Computed values

(201)-oriented Nb3B2 surface (P4/mbm); r²SCAN; adsorption energy of whole N2 in r2SCAN -1.40 eV
(21-1)-oriented TaWB2 surface (P21/m); r²SCAN; adsorption energy of whole N2 in r2SCAN -0.76 eV